HgB$_{12}$H$_{12}$ (C2/c, monoclinic) by r²SCAN -> energy above hull 7 meV/atom, cohesive energy 4.22 eV/atom, density 2.31 g/cm³, formation energy with spin-orbit coupling -0.111 eV/atom
YTiSbO$_{6}$ (P$\bar{3}$1c, trigonal) by r²SCAN -> hole mass (in the ab plane) 6.7 m_e, hole mass (along c) 2.9 m_e
LiCoUS3 (P21/m) by r2SCAN shifted to the HSE06 gap -> calculated onset above band gap 0.07 eV, onset of direct absorption at 10 per μm 1.47 eV, direct absorption at 589 nm 26 per μm, efficiency of an ideal solar cell 0.5 μm thick by direct absorption 27.8 %
Cu$_{3}$Ge (Pm$\bar{3}$m, cubic) by r²SCAN -> energy of formation 0.03 eV/atom
Mn(CO$_{3}$)$_{2}$ (P2$_{1}$/c, monoclinic), at a temperature of 300 K by r2SCAN+U -> median speed (heat carriers along the worst direction) 2.2 km/s, median lifetime (heat carriers along the worst direction) 12 ps
HfSiO$_{4}$ (100) with an Y$_{2}$C (0001) overlayer by r2SCAN+rVV10 with HSE06 band edges (remark: this method failed a lab check: a barrier's change between two metals on one substrate) -> electron barrier 1.83 eV, hole barrier 5.46 eV
anti-Ruddlesden-Popper Ca4Sb2O (I4/mmm), Li on Ca's site, site 4c at 0 0.5 0 by r2SCAN+rVV10 with HSE06 band edges -> transition level above valence band (0/-1) 0.01 eV, transition level below conduction band (0/-1) 1.53 eV
V$_{2}$MnCo$_{3}$Ga$_{2}$ (Pn$\bar{3}$m, cubic) by r²SCAN -> volume 11.9 Å³/atom
BaMg$_{2}$Zr$_{2}$O$_{7}$ (I4/mmm, tetragonal) by r²SCAN -> elastic constant (C11) 327 GPa, elastic constant (C12) 105 GPa, elastic constant (C13) 84.3 GPa, elastic constant (C33) 236 GPa, elastic constant (C44) 85.5 GPa, elastic constant (C66) 98.5 GPa
Sr$_{3}$SeS$_{2}$ (P$\bar{3}$m1, trigonal), free holes by HSE06 with spin–orbit coupling -> Seebeck coefficient at 300 K (doping 1e+18 per cm³) 470 μV/K, Seebeck coefficient at 300 K (doping 1e+19 per cm³) 280 μV/K, Seebeck coefficient at 300 K (doping 1e+20 per cm³) 132 μV/K, Seebeck coefficient at 300 K (doping 1e+21 per cm³) 41 μV/K
Rb$_{2}$SiSe$_{3}$ (C2/m, monoclinic) by r2SCAN+rVV10 -> distance to the next valence band 0.08 eV
Li$_{2}$CdSiS$_{4}$ (I$\bar{4}$, tetragonal) by r2SCAN with spin–orbit coupling -> valence spin splitting 0.00 meV, valence spin splitting coefficient α 0.14 eV Å, conduction spin splitting 0.00 meV
Y3RhO6 (R-3) by r²SCAN -> strongest infrared line 402 cm-1, strongest infrared line's intensity 1606 km/mol, total infrared intensity 7841 km/mol, highest polar longitudinal frequency 644 cm-1
PbSnSTe(010) (P2$_{1}$/m, monoclinic), thickness t = 8.6 Å by r²SCAN -> calculated band gap 1.23 eV
Zr$_{3}$Sn$_{2}$Se$_{8}$ (C2/m, monoclinic) by r2SCAN+rVV10 -> mean Bader charge (Zr) 2.02 e, mean Bader charge (Sn) 1.07 e, mean Bader charge (Se) -1.02 e
WMnCoIr (Pmmm, orthorhombic) by r2SCAN with spin–orbit coupling -> orbital moments (spins along c, Co) 0.066 μB
double perovskite Ba$_{2}$MgWO$_{6}$, V$_{\mathrm{W}}$ by r2SCAN with HSE06 band edges -> unpaired electrons (charge -2) 0.00, unpaired electrons (charge -5) 1, unpaired electrons (charge -6) 0.00
KSnF3 (P-1) by r²SCAN -> distance to the next valence band 0.27 eV
C2/m Nb2Se(100) on F-43m ZnS(110) by r2SCAN+rVV10 -> shortest distance across 2.45 Å, interface dipole -0.758 eV
ordered Sn$_{0.2}$Si$_{0.8}$ (Imm2, orthorhombic) by MGGAC -> calculated band gap 0.64 eV
CuBe$_{4}$BTe$_{6}$ (C222, orthorhombic) by HSE06 with spin-orbit coupling -> excess of the least direct gap over the band gap by HSE06 with spin-orbit coupling 0.00 eV, narrowing of HSE06's band gap by spin-orbit coupling 0.24 eV
Ba2O(OH)2 (C2/m) by r²SCAN -> energy above hull 19 meV/atom, cohesive energy 4.62 eV/atom, density 5.02 g/cm³
Zn2PN3 (Cmc21) by r²SCAN -> rms displacement along one axis at 0 K (Zn) 0.040 Å, rms displacement along one axis at 0 K (P) 0.036 Å, rms displacement along one axis at 0 K (N) 0.049 Å
SrCa$_{3}$SiGeO$_{8}$ (C2, monoclinic) by HSE -> calculated band gap 5.55 eV
YCu$_{2}$Sb$_{2}$ (Cmcm, orthorhombic) by r²SCAN -> field gradient Vzz (Y) -0.70 ×10²¹ V/m², field gradient's asymmetry (Y) 0.58
Cu_i at the Ge/Si(001) heterointerface, 1.69 x 10^14 cm^-2 by r²SCAN (remark: another sort of site lies lower) -> segregation energy (from the interior of Si) 0.03 eV, segregation energy (from the interior of Ge) -0.54 eV, partition energy (inside Ge less inside Si) 0.58 eV
SrO$_{2}$ (001) with a rhombohedral LaAlO$_{3}$ (01$\bar{1}$2) overlayer by r2SCAN+rVV10 -> shortest distance across 2.36 Å
CoNiCu$_{3}$Al$_{5}$ (P4mm, tetragonal) by DFT-LDA -> net moment 0.05 μB/atom
P42/mnm GeO2(101) on C2/c ZnSiO3(100) by r2SCAN+rVV10 with HSE06 band edges -> valence offset (film less substrate) 0.378 eV, conduction offset (film less substrate) -1.42 eV
PdGeS$_{3}$ (C2/m, monoclinic), at a temperature of 300 K by r2SCAN+rVV10 -> frequency below which heat is carried (50%) 73 cm-1, frequency below which heat is carried (90%) 140 cm-1
PbS (110) with an YAg (110) overlayer by r2SCAN+rVV10 -> shortest distance across 2.61 Å
glassy SiO$_{2}$-Al$_{2}$O$_{3}$-B$_{2}$O$_{3}$-TiO$_{2}$ (molar ratio 67.9:16.7:6.8:8.6) by r2SCAN+rVV10 (remark: a learned potential made the glass; the cells have voids) -> harmonic heat capacity (500 K) 0.985 J/(g K), harmonic heat capacity (600 K) 1.05 J/(g K)